* NbMo3Se7Te (P3m1): r²SCAN+D3(BJ) unit cell volume (Z = 1) 255.6 Å³, volume per atom 21.30 Å³